Cs2CuNi3F12 (space group No. 166) was studied in r²SCAN+U, where its mean Bader effective charge Q_B of Cs equals 0.95 e, its mean Bader effective charge Q_B of Cu equals 1.75 e, its mean Bader effective charge Q_B of Ni equals 1.61 e and its mean Bader effective charge Q_B of F equals -0.71 e.

Mg2Ag2Zn (space group C2/m) was studied in DFT (r2SCAN), where its unscreened Drude plasma frequency ħω_p equals 7.67 eV, its smallest principal Drude plasma energy ħω_p equals 7.11 eV, its energy of the lowest-lying plasmon equals 9.79 eV, its −Re(ε)/Im(ε) at a wavelength of 633 nm equals 0.54, its solar absorptance of an opaque sample equals 23 % and its luminous transmittance T_lum for a 10 nm thin film equals 19 %.

La3RuBi (space group No. 194) was studied in r²SCAN+rVV10, where its σ_abs/V for a small spherical nanoparticle in water at λ = 400–700 nm equals 12 μm²/μm³ and its σ_abs/V for a small spherical nanoparticle in water at λ = 700–1350 nm equals 5.2 μm²/μm³.

Rb3YNp2S6 (space group No. 12) was studied in r²SCAN+rVV10, where its effective hole mass parallel to a equals 0.94 mₑ, its m_h* along b equals 0.96 mₑ and its effective mass of holes along c* equals 15 mₑ.